DFT results

TaCo5 in Cmmm / r2SCAN meta-GGA / cell volume V 139.8 Å³ / number of formula units Z 2 / volume per atom 11.65 Å³
Ta5NbIr2Ni4 in I4/mmm / DFT (PBEsol) / cell volume 347.9 Å³ / number of formula units Z 2
CaPdF4 in I4/mcm / r2SCAN meta-GGA / cell volume (24 atoms) 321.8 Å³
Sr2Sn in Fm-3m / SCAN / unit cell volume 509.4 Å³ / number of atoms in the cell 12 / volume per atom 42.45 Å³